1. CoBiSe [Pmn2_1]: PBEsol unit cell volume (Z = 2) 115.2 Å³
2. Y2W [I4/mmm]: r²SCAN unit cell volume (Z = 2) 159.4 Å³
3. CsAlC2S2O4 [P-1]: PBEsol unit cell volume (Z = 1) 172.4 Å³, volume per atom 17.24 Å³
4. HfNb4 [C2/m]: PBEsol unit cell volume (Z = 2) 182.0 Å³
5. Cs2NaCuO2 [C2/m]: MACE-MPA-0 (machine-learned potential) unit cell volume 370.6 Å³, number of atoms in the cell 12
6. TiCo2Se3 [P2_1/m]: rVV10 unit cell volume (12 atoms) 232.5 Å³
7. Sc3ZrSn2 [P-4m2]: MS0 unit cell volume (6 atoms) 142.0 Å³
8. SrAl2SnO6 [R-3]: LDA unit cell volume (hexagonal axes) 387.1 Å³, number of atoms in the cell 30
9. KNaGe2O5 [P2_1/c]: r2SCANh unit cell volume 561.2 Å³, number of formula units Z 4, volume per atom 15.59 Å³
10. CaWF6 [R-3]: r²SCAN unit cell volume (hexagonal axes, 24 atoms) 406.3 Å³, volume per atom 16.93 Å³
11. MnCo5Al6 [Cmmm]: r²SCAN unit cell volume 281.8 Å³, number of atoms in the cell 24, volume per atom 11.74 Å³
12. Ag2NiSn [P4/nmm]: PET-OMat-S (machine-learned potential) unit cell volume 136.8 Å³, number of formula units Z 2
13. Mg7Cd24BeTe32 [Fmm2]: HSEsol unit cell volume (256 atoms) 8535 Å³
14. Ba5V5O14 [Cm]: r2SCAN+rVV10 unit cell volume 685.0 Å³, number of formula units Z 2
15. Zn4Se3S [Pm-3m]: PBEsol unit cell volume (8 atoms) 141.6 Å³
16. Zr9CoNi6In14 [Fm-3m]: PBE unit cell volume (120 atoms) 2402 Å³